Computed values

crystal & symmetry & method & result \\
\hline
Hf2ZrGeO8 & C222 & PBEsol & unit-cell volume 313.4 Å³; number of atoms in the cell 24 \\
NiIn4Cu2 & I4/mmm & SevenNet-0 (machine-learned potential) & unit-cell volume (14 atoms) 260.8 Å³; volume per atom 18.63 Å³ \\
RhBaSi$_3$ & I4mm, tetragonal & HISS+SOC & unit-cell volume 189.0 Å³; number of formula units Z 2 \\
cubic SnRb$_2$Br$_6$ & - & PBE & unit-cell volume (36 atoms) 1332 Å³ \\